At the r2SCAN+D3(BJ) level, Ta2CuAgAl2 (C2/m, No. 12) shows a conventional cell volume of 180.5 Å³ and a number of atoms in the cell of 12.
According to r2SCAN meta-GGA, KCuFCl2 (I4/mcm) has a cell volume V (Z = 4) of 396.5 Å³.
At the r2SCAN meta-GGA level, Li2CaGeO4 (I-42m) shows a volume of the unit cell of 172.8 Å³, a number of formula units Z of 2 and a volume per atom of 10.80 Å³.
According to SevenNet-l3i5 (machine-learned potential), GaAl5P6 (P31m, No. 157) has a unit cell volume (Z = 1) of 250.3 Å³.
According to PET-OMat-S (machine-learned potential), wurtzite GaSb has a conventional cell volume (Z = 2) of 120.1 Å³.
At the MACE-MPA-0 (machine-learned potential) level, MnCd2Bi3S6 (C2/m, No. 12) (remark: not the ground state) shows a conventional cell volume of 616.2 Å³ and a number of atoms in the cell of 24.
At the DFT (PBE) level, perovskite NaMgH3 shows a unit cell volume of 224.6 Å³ and a number of atoms in the cell of 20.
According to r2SCAN-L, Ba3ZnO (Pm-3m) has a volume of the conventional unit cell of 161.7 Å³, a number of atoms in the cell of 5 and a volume per atom of 32.33 Å³.